Calculated properties

C16H20CoN14S2 in P-1; r²SCAN+rVV10; field gradient Vzz (Co): 11.3 ×10²¹ V/m²; field gradient's asymmetry (Co): 0.32; quadrupole coupling size (Co): 115 MHz; highest NQR line (Co): 24.4 MHz; field gradient Vzz (S): 20.7 ×10²¹ V/m²; field gradient's asymmetry (S): 0.07